When monoclinic Ta<sub>6</sub>W<sub>2</sub>Mo (#12) is calculated with DFT-r2SCAN (remark: metallic, and in good metals electrons carry most of the heat), the bulk modulus divided by modulus of rigidity is 3.01, the speed of longitudinal sound waves is 4.47 km s⁻¹, the sound velocity v<sub>T</sub> (shear mode) is 2.15 km s⁻¹, the mean sound speed is 2.41 km s⁻¹, the Debye temperature (Θ<sub>D</sub>) is 278 K and the minimum phonon thermal conductivity is 0.73 W/(m·K).
When triclinic NaAuI<sub>6</sub> (#2) is calculated with r²SCAN+rVV10, the bulk modulus divided by modulus of rigidity is 2.07, the speed of longitudinal sound waves is 1.75 km s⁻¹, the sound velocity v<sub>T</sub> (shear mode) is 0.95 km s⁻¹, the mean sound speed is 1.06 km s⁻¹, the Debye temperature (Θ<sub>D</sub>) is 92 K and the minimum phonon thermal conductivity is 0.17 W/(m·K).
We ran DFT-r2SCAN on rhombohedral Al<sub>2</sub>(CN<sub>2</sub>)<sub>3</sub> (#167) and found that its bulk modulus divided by modulus of rigidity is 1.93, its speed of longitudinal sound waves is 8.78 km s⁻¹, its sound velocity v<sub>T</sub> (shear mode) is 4.86 km s⁻¹, its mean sound speed is 5.42 km s⁻¹, its Debye temperature (Θ<sub>D</sub>) is 733 K and its minimum phonon thermal conductivity is 2.1 W/(m·K).
We ran DFT-r2SCAN on monoclinic Mg<sub>3</sub>PtGa<sub>3</sub> (#12) (remark: metallic, and in good metals electrons carry most of the heat) and found that its bulk modulus divided by modulus of rigidity is 2.22, its speed of longitudinal sound waves is 4.04 km s⁻¹, its sound velocity v<sub>T</sub> (shear mode) is 2.14 km s⁻¹, its mean sound speed is 2.39 km s⁻¹, its Debye temperature (Θ<sub>D</sub>) is 271 K and its minimum phonon thermal conductivity is 0.67 W/(m·K).